Calculations on Mg₂N₃V (#36) with DFT-r2SCAN (remark: without LO-TO splitting) yield a top optical phonon of 871 cm⁻¹.

Calculations on LaZr₅ (#187) with DFT-r2SCAN yield an absorption of a small sphere in water (400 to 700 nm) of 12 μm²/μm³ and an absorption of a small sphere in water (700 to 1350 nm) of 3.3 μm²/μm³.

Calculations on LaLuS₃ (#63) with rev-vdW-DF2 yield a hole mass (harmonic mean over directions) of 0.555 m_e.

Calculations on Ga2SiTe (I-42d) with r2SCAN and r2SCAN+rVV10 yield a highest polar longitudinal frequency of 416 cm-1.

Calculations on Fe₂K₃Se₄ (#62) with r2SCAN+rVV10 yield a net moment of 0.0 μB per atom.

With DFT-r2SCAN, we obtain for HfZr3O8 (P1) (at 600 K) a cubic forces at classical thermal displacements percent of harmonic of 17, a four phonon percent of heat carrying phonons scattering of 5 and a tunnelling percent of conductivity of 18.

With DFT-r2SCAN, we obtain for LiGaTeS (Cc) a mean electron mass of 0.57 electron masses.

With DFT-r2SCAN, we obtain for Al₃Co₄Fe (#166) a computed band gap of 0.0 eV.

Calculations on Bi₁₂O₂₀Zn (#197) with DFT-r2SCAN yield an energy of formation of -1.2 eV per atom.

Calculations on a (010)-oriented MnP-type PW surface (#62) (film thickness 8.1 Å) with DFT-r2SCAN yield a mean distance to the nearest neighbour of 2.375 Å, a distance between the film's outermost nuclei of 6.662 Å and a shortest distance between two atoms of 2.313 Å.

With DFT-r2SCAN, we obtain for Ga₂MgN₄Si (#121) a bulk modulus of 195 GPa.

Calculations on Cl₄CoLi₂ (#10) with r2SCAN+U yield an electrons per atom (filled shells, Co 3d) of 7.2, a band centre from the valence band top (filled shells, Co 3d) of -2.79 eV, an electrons per atom (filled shells, Cl 3p) of 5.7 and a band centre from the valence band top (filled shells, Cl 3p) of -1.96 eV.